First-principles data

Co$_{3}$Ga$_{2}$Al(100) (P4/mmm, no. 123), outermost layer a half layer of Ga$_{2}$Al, subsurface 3 Co by r²SCAN -> surface formation energy 2.51 J/m²
MgNi$_{2}$AsO$_{6}$ (P1, no. 1) by r²SCAN+U -> electron effective mass m* 6.20 mₑ
YMn₂Ga₂C (No. 123), uniaxially strained by -3% along [100] by OFR2 -> DOS within ~0.2 eV of E$_{F}$ 0.760 states/eV per atom, degree of spin polarisation around E$_{F}$ 18.09 %
Sr3Ga8Ti3O20 (P-1) by r²SCAN+U -> bulk modulus B 95 GPa
cobalt monogermanide (Pnma, no. 62), at 300 K by r²SCAN -> phonon frequency below which 50% of the heat is carried for a grain size of 100 nm 120 1/cm, phonon frequency below which 90% of the heat is carried for a grain size of 100 nm 226 1/cm
La$_{2}$AcHg (P4/mmm, no. 123) by r²SCAN -> atomic volume 34.6 Å³/atom
nickel gallate (P4$_{1}$22, no. 91) by r²SCANh -> atomic volume 10.0 Å³/atom
Sr6CdSn(BO3)6 (R-3) by HSE -> computed electronic band gap 5.58 eV